Calculated properties

Au₄Rb [Cmcm]; r²SCAN; formation energy per atom: -0.17 eV/atom